Simulation summary

WC run on orthorhombic RbO [Cmce] finished: cell volume = 338.4 Å³, number of atoms in the cell = 16
MACE-MPA-0 (machine-learned potential) run on orthorhombic CuNi2O3 [Cmcm] (remark: doubtful: it relaxed to a cell whose proportions differ from the given one's by over 8%) finished: cell volume (24 atoms) = 228.5 Å³
r2SCAN run on Cu2ZnAlS4 [I-42m] finished: cell volume (16 atoms) = 295.7 Å³
PET-MAD-S 1.6 (machine-learned potential) run on monoclinic Li2Au2SeS [C2/m] finished: cell volume = 565.4 Å³, number of formula units Z = 4
MACE-MPA-0 (machine-learned potential) run on cubic AgOsCa2O6 [Fm-3m] finished: cell volume (Z = 4) = 565.8 Å³, volume per atom = 14.15 Å³
r²SCAN+rVV10 run on trigonal potassium hexafluorotechnetate(IV) [P-3m1] finished: cell volume (Z = 1) = 128.9 Å³
HSE06 run on cubic Ba3GeO [Pm-3m] finished: cell volume = 155.0 Å³, number of atoms in the cell = 5, volume per atom = 31.01 Å³
r2SCAN run on monoclinic Ba2Rh2Sn [C2/c] finished: cell volume (20 atoms) = 533.6 Å³